DFT results

Cu2Zn5 (C2/c) was studied in r²SCAN, where its plasma frequency equals 8.34 eV, its rms Fermi velocity equals 12.5 ×10⁵ m/s, its resistivity times mean free path equals 9.23 ×10⁻¹⁶ Ω m², its lowest plasma frequency equals 7.89 eV, its highest plasma frequency equals 8.76 eV and its resistivity times mean free path along best axis equals 8.41 ×10⁻¹⁶ Ω m².